{"compound": "SrAl2Se2S2", "space_group": "#5", "method": "HSE06", "unit cell volume [Å³]": 355.2, "number of formula units Z": 2}
{"compound": "EuZnGeS4", "space_group": "Fddd", "method": "r2SCANh", "volume of the unit cell [Å³]": 5177, "number of atoms in the cell": 224, "volume per atom [Å³]": 23.11}
{"compound": "TiSO", "space_group": "#65", "method": "SevenNet-l3i5 (machine-learned potential)", "unit cell volume (12 atoms) [Å³]": 173.3}
{"compound": "Mo2S3Te", "space_group": "Imm2", "method": "PBE+D3(BJ)", "unit-cell volume [Å³]": 460.0, "number of formula units Z": 4}
{"compound": "Sr3Y2Sb4", "space_group": "#62", "method": "r2SCAN", "conventional cell volume [Å³]": 1302, "number of formula units Z": 4}
{"compound": "w-BAs", "method": "GFN1-xTB (tight binding)", "unit-cell volume [Å³]": 52.26, "number of formula units Z": 2}
{"compound": "Ag8P", "space_group": "#139", "method": "r2SCAN", "cell volume (18 atoms) [Å³]": 308.0}
{"compound": "LiTaSF4", "space_group": "#44", "method": "r2SCANh", "cell volume (14 atoms) [Å³]": 227.1}
{"compound": "Hf2AlC", "space_group": "#166", "method": "r2SCAN+rVV10", "volume of the unit cell (hexagonal axes, Z = 3) [Å³]": 197.0, "volume per atom [Å³]": 16.41}
{"compound": "WPbS2Se2", "space_group": "#156", "method": "rev-vdW-DF2", "cell volume V [Å³]": 134.9, "number of formula units Z": 1}
{"compound": "In2Al2As3Sb", "space_group": "Cm", "method": "PBEsol", "unit cell volume [Å³]": 427.5, "number of formula units Z": 2}
{"compound": "CaAgAu", "space_group": "#12", "method": "r2SCAN", "cell volume V [Å³]": 271.1, "number of atoms in the cell": 12, "volume per atom [Å³]": 22.59}
{"compound": "NaPb3", "space_group": "Pm-3m", "method": "PET-OMat-S (machine-learned potential)", "volume of the conventional unit cell [Å³]": 121.3, "number of formula units Z": 1}
{"compound": "HfCoAuZn", "space_group": "#119", "method": "r2SCAN", "cell volume V (8 atoms) [Å³]": 126.2}
{"compound": "ordered Cd0.5Zn1.5OTe", "space_group": "#115", "method": "MACE-MPA-0 (machine-learned potential)", "volume of the unit cell [Å³]": 164.0, "number of atoms in the cell": 8, "volume per atom [Å³]": 20.50}
{"compound": "BaPdAgCd", "space_group": "#160", "method": "r2SCAN", "cell volume V (hexagonal axes, Z = 3) [Å³]": 323.4, "volume per atom [Å³]": 26.95}
{"compound": "CuIn5", "space_group": "P4/mmm", "method": "SevenNet-0 (machine-learned potential)", "cell volume V (Z = 1) [Å³]": 145.8}
{"compound": "NiRh2B", "space_group": "#62", "method": "r2SCAN", "conventional cell volume [Å³]": 182.4, "number of formula units Z": 4}
{"compound": "EuIrAs", "space_group": "I41md", "method": "r2SCAN", "unit cell volume (12 atoms) [Å³]": 259.2, "volume per atom [Å³]": 21.60}
{"compound": "NaGe2N3", "space_group": "Cmc21", "method": "HSE06+D3", "unit-cell volume (Z = 4) [Å³]": 284.4, "volume per atom [Å³]": 11.85}
{"compound": "Zr6TiGeO16", "space_group": "C2", "method": "rigid-ion Morse (force field)", "conventional cell volume (Z = 2) [Å³]": 546.1}
{"compound": "Hf3Mo3CN5", "space_group": "#156", "method": "PBE", "unit cell volume [Å³]": 132.6, "number of atoms in the cell": 12}
{"compound": "BaSrTe2", "space_group": "#123", "method": "vdW-DF-C09", "conventional cell volume [Å³]": 156.8, "number of formula units Z": 1}
{"compound": "B1 NaH", "method": "SCAN", "unit cell volume (8 atoms) [Å³]": 109.1}